Lu2Hf5O13 in P1, no. 1 was studied in r2SCANh, where its magnetic moment equals 0.00 μB/atom. CaMgP2Se6 in P-31c was studied in HSEsol, where its magnetic moment equals 0.00 μB/atom. Th5OsAs4 in P4/nmm, no. 129 was studied in PBE, where its magnetic moment equals 0.00 μB/atom. Within r²SCAN, CaCu3Zn2 in Cccm, no. 66 is found to have a magnetic moment of 0.00 μB/atom. Within r2SCAN+rVV10, TlTbTe2 in R-3m, no. 166 (remark: 4f moments left out) is found to have a magnetic moment of 0.00 μB/atom. Mn2PdZn in P4/mmm was studied in rVV10, where its magnetic moment equals 0.00 μB/atom. Ac2ZnTiO6 in Fm-3m, no. 225 was studied in r²SCAN, where its magnetic moment equals 0.00 μB/atom. Within r²SCAN, KSrBiF6 in Cmcm is found to have a magnetic moment of 0.00 μB/atom. Within r2SCAN+D4, GeNH in P-43m, no. 215 is found to have a magnetic moment of 0.00 μB/atom. Chevrel-phase HgMo6Se8 was studied in r²SCAN (remark: the magnetic order is undecided), where its magnetic moment equals 0.11 μB/atom. La2MnGeO6 in Fm-3m, no. 225 was studied in r2SCAN+U, where its magnetic moment equals 0.00 μB/atom. Within r2SCAN+U, Bi2CuTiO6 in P2_1/c, no. 14 is found to have a magnetic moment of 0.00 μB/atom. Within r2SCAN+rVV10, Cs3H(SH)2 in P4/n, no. 85 is found to have a magnetic moment of 0.00 μB/atom. Within PBE, LiPd2Sn in Fm-3m, no. 225 is found to have a magnetic moment of 0.00 μB/atom. Within PBE, MoNi4Pd4 in I4/mmm, no. 139 is found to have a magnetic moment of 0.08 μB/atom. Rb4Ta3SbO12 in C2 was studied in r²SCAN, where its magnetic moment equals 0.00 μB/atom. AlSbO3 in R-3, no. 148 was studied in rev-vdW-DF2, where its magnetic moment equals 0.00 μB/atom. Within r2SCAN+U, LiVTc2O6 in P1, no. 1 is found to have a magnetic moment of 0.00 μB/atom. LiYSe2 in R3m, no. 160 was studied in r2SCAN+rVV10, where its magnetic moment equals 0.00 μB/atom. Within r2SCAN+rVV10, Se4S4 in P2/c, no. 13 is found to have a magnetic moment of 0.00 μB/atom. Within r²SCAN, KCaAs in P4/nmm, no. 129 is found to have a magnetic moment of 0.00 μB/atom. TlCuSe in Cmcm, no. 63 was studied in r2SCAN+rVV10, where its magnetic moment equals 0.00 μB/atom. Ba2YTaO6 in Fm-3m was studied in r2SCAN+rVV10, where its magnetic moment equals 0.00 μB/atom. Li3ScBi2 in I-42d, no. 122 was studied in r2SCAN+rVV10, where its magnetic moment equals 0.00 μB/atom.